crystal  symmetry  theory  result
AgHgSbSeS2  Cmc21  r2SCAN+rVV10  cell volume 595.0 Å³; number of formula units Z 4
KN3  R-3m  SevenNet-l3i5+D3(BJ) (machine-learned potential)  unit cell volume (hexagonal axes) 249.0 Å³; number of formula units Z 3
CaRu2Al10  Cmcm  r2SCAN  unit cell volume (52 atoms) 844.0 Å³
Sb6Te7Se2  P-3m1  r2SCAN+D4  unit cell volume 475.2 Å³; number of atoms in the cell 15; volume per atom 31.68 Å³